MnFe6Ge (space group P-6m2), Cr substituting for Fe (site 2 of 2), 1 in 18 by DFT (PBEsol) (remark: doubtful) -> substitution energy E_sub 0.27 eV
BeP4Si2Zn (space group I-4, No. 82), cadmium-on-zinc substitution (Cd_{Zn}), 1 in every 5 substituted by hybrid DFT (HSE06) (remark: doubtful: it includes the strain energy of another functional's geometry) -> substitution energy E_sub 0.82 eV
delafossite silver gallate (space group R-3m, No. 166), hydrogen-on-oxygen substitution (H_{O}), 1 in every 14 substituted by SevenNet-0 (machine-learned potential) -> substitution energy E_sub 2.81 eV
C3Hf2OZr2 (space group R-3m, No. 166), sulfur-on-oxygen substitution (S_{O}), 1 in every 4 substituted by BEEF-vdW (remark: doubtful: it includes the strain energy of another functional's geometry) -> substitution energy E_sub 3.00 eV
FI2La, bismuth-on-lanthanum substitution (Bi_{La}) in a sheet, 1 in every 9 substituted by DFT (LDA) (remark: doubtful: it includes the strain energy of another functional's geometry) -> substitution energy E_sub 5.37 eV
Pt2Ti3Zn (space group Pmma, No. 51), magnesium-on-titanium substitution (Mg_{Ti}) (next to 6 Pt, 4 Ti and 2 Zn), 1 in every 12 substituted by PET-OMat-S (machine-learned potential) -> substitution energy E_sub 0.48 eV
Ga2Rh2Y (space group Cmme, No. 67), aluminum-on-gallium substitution (Al_{Ga}) (4-fold site), 1 in every 12 substituted by hybrid DFT (HSE06) -> substitution energy E_sub -0.31 eV
tetragonal hafnium(IV) oxide, cerium-on-hafnium substitution (Ce_{Hf}), 1 in every 8 substituted by DFT (r2SCAN) (remark: doubtful: two programs disagree under PBEsol) -> substitution energy E_sub 0.81 eV
Ca2IrGaO6 (space group C2/m), Al substituting for Ga, 1 in 4 by r2SCAN+rVV10 -> substitution energy E_sub -3.21 eV
Ba4PdP2 (space group I-42d), Cu substituting for Pd, 1 in 4 by PET-OMat-S (machine-learned potential) -> substitution energy E_sub 1.26 eV
Mg3RhIn3 (space group P63/mmc), Ga substituting for In, 1 in 12 by optPBE-vdW -> substitution energy E_sub 0.00 eV
BNiRh2Y (space group P2/m, No. 10), oxygen-on-boron substitution (O_{B}), 1 in every 6 substituted by DFT (r2SCAN) -> substitution energy E_sub 1.55 eV